DFT results

With r²SCAN, we obtain for InPt₄Rh₄ (I4/mmm) a distance to the convex hull of 69 meV atom⁻¹, a cohesive energy (E_coh) of 5.34 eV atom⁻¹, a total DOS at the Fermi energy of 1.29 per eV per atom, a γ_bare of 27.45 mJ/(mol K²), a density ρ of 16.07 g cm⁻³ and a formation enthalpy with spin-orbit coupling of -0.129 eV atom⁻¹.